Formula & Space group & Case & Theory & Remark & Result \\
\hline
MgHfZr & P2/m, #10 & 1 + 1 superlattice & DFT-HSE06 & - & N(E) within ~0.4 eV of E$_F$ 0.452 states/eV per atom \\
Hf2MoRu & P4/mmm & - & DFT-r2SCAN & - & maximum ρλ over the transport axes 7.61 ×10⁻¹⁶ Ω m² \\
CrPt$_6$Pb & P4/mmm, #123 & - & DFT-PBEsol & - & total magnetic moment per atom 0.4 μB per atom \\
RbBe$_4$As$_2$P & C2/m, #12 & - & PBE0 & - & calculated smallest direct gap 2.111 eV \\
C$_{14}$H$_{26}$N$_2$O$_8$ & C2, #5 & - & r2SCAN+rVV10 & - & elastic constant C$_{46}$ -0.6 GPa \\
β-bismuth trioxide & - & holes & HSE06 + SOC & - & peak thermoelectric power factor per relaxation time at 300 K 13 ×10¹⁰ W/(m K² s); peak thermoelectric power factor per relaxation time at 600 K 25 ×10¹⁰ W/(m K² s); peak thermoelectric power factor per relaxation time at 900 K 30 ×10¹⁰ W/(m K² s) \\
LaBi$_3$Te$_6$ & P2$_1$/m, #11 & Te vacancy, site 2e at 0.12 0.25 0.48, in the growth that favours it most & r2SCAN+rVV10 with HSE06 band edges & further charges may be stable & formation energy at the VBM for charge state +2 0.31 eV; formation energy at the VBM for charge state +1 0.93 eV; formation energy at the VBM for charge state 0 1.14 eV \\
Zr$_3$Sc$_3$Ru$_2$Rh$_4$ & I4/mmm, #139 & - & DFT-r2SCAN & - & c$_{33}$ 270.7 GPa; c$_{44}$ 57.55 GPa; Poisson's ratio ν$_H$ in the Hill approximation 0.332; isotropic aggregate V$_P$ 5.495 km s⁻¹; isotropic aggregate V$_S$ 2.756 km s⁻¹; Debye temperature (elastic) 357.7 K \\